{"formula": "SrGa3Al4", "sg": "P4/mmm, No. 123", "xc": "PET-OMat-S (machine-learned potential)", "lowest q = 0 optical phonon frequency ν_opt (minus sign if imaginary) [1/cm]": 56.63}
{"formula": "Sr3Pd2P3", "sg": "Cmcm", "xc": "r²SCAN", "K_0 [GPa]": 68}
{"formula": "SrLaPSe", "sg": "R3m", "xc": "PBEsol", "ΔE_f [eV per atom]": -1.8}
{"formula": "trirutile Ta2VO6", "xc": "HSEsol", "theoretical lowest direct bandgap [eV]": 1.47, "crystallographic density D_x [g/cc]": 8.30, "E_hull (compound itself excluded from the hull) [meV/atom]": -41}
{"formula": "Ag5Au4Sn", "sg": "C2/m, No. 12", "xc": "r²SCAN", "mean atoms-in-molecules (AIM) basin volume for Ag [Å^3]": 16.7, "mean atoms-in-molecules (AIM) basin volume for Au [Å^3]": 19.5, "mean atoms-in-molecules (AIM) basin volume for Sn [Å^3]": 18.7}
{"formula": "Eu2CdTl", "sg": "Fm-3m, No. 225", "xc": "r²SCAN", "mean atoms-in-molecules (AIM) basin volume for Eu [Å^3]": 23.4, "mean atoms-in-molecules (AIM) basin volume for Cd [Å^3]": 34.9, "mean atoms-in-molecules (AIM) basin volume for Tl [Å^3]": 39.9}
{"formula": "LiCuAl2Se4", "sg": "I-4, No. 82", "case": "neutral Li vacancy, 64-atom supercell, referenced to the pure elements", "xc": "OFR2", "remark": "doubtful: it includes the strain energy of another functional's geometry", "E_f [eV]": 2.7}
{"formula": "HfTiZn17", "sg": "R3m, No. 160", "xc": "r²SCAN", "K_0 [GPa]": 105}
{"formula": "cubic gallium monophosphide", "case": "complex of a Zn substitutional on Ga and the P vacancy", "xc": "HSE06", "remark": "v_P(-3) can rearrange into a lower defect; v_P can rearrange into a lower defect; a lower state of v_P(-3) may be missing", "pair binding energy (n-type limit, E_F = E_c, energy cost of separating the pair) [eV]": -0.40}
{"formula": "TeSe", "sg": "P1, No. 1", "xc": "r2SCAN + SOC", "remark": "The undoped crystal's own electrons and holes change the coefficient by 10 μV/K or more up to 10¹⁸ per cm³ at 600 K and up to 10¹⁹ at 900 K, and the second set's often at heavier doping and lower temperature too. Those values hang on the gap, and on giving electrons and holes the same relaxation time. r2SCAN usually makes a gap too narrow. HSE06 gives these bands a gap of 0.86 eV", "thermoelectric power of the undoped crystal along its lowest-resistivity direction at 900 K [μV K⁻¹]": 140, "intrinsic S at room temperature along the principal axis with the second-largest σ [μV K⁻¹]": -288, "intrinsic S at T = 600 K along the principal axis with the second-largest σ [μV K⁻¹]": -65}
{"formula": "ZnBeSe2", "sg": "I-42d", "xc": "r²SCAN", "lowest q = 0 optical phonon frequency ν_opt (minus sign if imaginary) [1/cm]": 90.42, "mean high-frequency relative permittivity": 5.997, "zero-frequency electronic refractive index (directional average)": 2.449, "birefringence n_∥ − n_⊥ relative to the optic axis": -0.032}
{"formula": "divanadium pentoxide", "sg": "C2/m, No. 12", "case": "T = 600 K", "xc": "r2SCAN+rVV10", "median mean free path of heat-carrying phonons [nm]": 6.2, "median heat-carrier speed [km/s]": 3.4, "thermal-conductivity-weighted median phonon lifetime [ps]": 1.9}
{"formula": "Ca2MnN3", "sg": "C2/c, No. 15", "xc": "r²SCAN", "Ca root mean square displacement (1D RMSD) at 298 K [Å]": 0.089, "Mn root mean square displacement (1D RMSD) at 298 K [Å]": 0.065, "N root mean square displacement (1D RMSD) at 298 K [Å]": 0.097}
{"formula": "CaPt2AlGe", "sg": "P4/nmm, No. 129", "case": "Pb substitutional on Al, Pb doping level: 25%", "xc": "PBEsol", "average DOS within approximately ±0.4 eV of the Fermi level [states/eV per atom]": 0.528}
{"formula": "Sc3Se2S2", "sg": "C2/m, No. 12", "xc": "r²SCAN", "mean atomic volume [Å³ per atom]": 21}
{"formula": "FeAl", "sg": "P4/mmm", "xc": "r²SCAN", "lightness in the CIE L*a*b* color space": 74, "a* value": -2, "b*": 2, "chroma C*": 2}